Calculated properties

| Formula | Symmetry | Functional | Cell volume [Å³] | Number of formula units Z |
|---|---|---|---|---|
| tetragonal magnesium gold zinc selenide MgAuZn₂Se₄ | #121 | BLYP | 432.7 | 2 |